Computed values

| Formula | Symmetry | Case | Theory | γ_surf [J m-2] |
|---|---|---|---|---|
| Ca₄N₄Zr | #2 | (011̄) facet | r2SCAN | 1.05 |